First-principles data

- Au₂CuSn₄ (space group #12): DFT (PBEsol) unit-cell volume (Z = 2) 308.6 Å³, volume per atom 22.04 Å³
- half-Heusler HfCoSb: LAK unit-cell volume (12 atoms) 228.0 Å³
- ordered Si₀.₇₅Ge₀.₂₅ (space group #115): DFT (PBEsol) volume of the unit cell 83.06 Å³, number of atoms in the cell 4
- CoNiSi₄ (space group #12): DFT (LDA) unit cell volume 298.7 Å³, number of formula units Z 4, volume per atom 12.45 Å³
- Au₂AgSn₂ (space group #164): hybrid DFT (HSE06) cell volume 113.0 Å³, number of formula units Z 1
- KMgSb (space group P63/mmc): r2SCAN+rVV10 volume of the conventional unit cell (6 atoms) 202.6 Å³, volume per atom 33.77 Å³
- potassium wolframate (K₂WO₄) (space group #12): BEEF-vdW unit-cell volume (Z = 4) 553.8 Å³
- CdInAlTe4 (space group I-4): HSE06+D3 unit cell volume (14 atoms) 445.9 Å³